YScCu2 (Fm-3m) by GGA-PBE → directionally averaged linear coefficient of thermal expansion (CTE) at room temperature 13.92 ×10⁻⁶ K⁻¹, Gruneisen gamma at room temperature 1.541, molar heat capacity at constant pressure and 300 K 100.56 J/(mol K), third-law entropy at 298.15 K 165.96 J/(mol K)
rock-salt RbI (Fm-3m) by PET-OMAD-S (machine-learned potential) → directionally averaged linear coefficient of thermal expansion (CTE) at room temperature 44.63 ×10⁻⁶ K⁻¹, Gruneisen gamma at room temperature 1.702, molar heat capacity at constant pressure and 300 K 52.96 J/(mol K), third-law entropy at 298.15 K 120.54 J/(mol K) [lab value: linear thermal expansion coefficient 43.1 10⁻⁶/K (298 K), Grüneisen parameter 1.51 (NaCl structure, 298 K, thermodynamic), heat capacity 53.18 J/(mol K) (298 K), standard entropy 118.4 J/(mol K) (298 K)]